DFT results

1. Cs10Mg7Zn3As10 (C222), (001) surface: r2SCAN+rVV10 E_vac − E_VBM (semilocal DFT) 1.36 eV, depth of the conduction band minimum below the vacuum level in semilocal DFT 0.19 eV
2. 3R delafossite YCuO2(01-12) surface, against: GaAs: r2SCAN+rVV10 E_vac − E_VBM (semilocal DFT) 4.68 eV, depth of the conduction band minimum below the vacuum level in semilocal DFT 1.79 eV
3. AgGa11O12F12 (C2), (100) surface: r2SCAN+rVV10 E_vac − E_VBM (semilocal DFT) 8.56 eV, depth of the conduction band minimum below the vacuum level in semilocal DFT 7.33 eV
4. triclinic Mo2O5(SO4) (P-1), (001) face: r2SCAN+rVV10 E_vac − E_VBM (semilocal DFT) 9.49 eV, depth of the conduction band minimum below the vacuum level in semilocal DFT 7.75 eV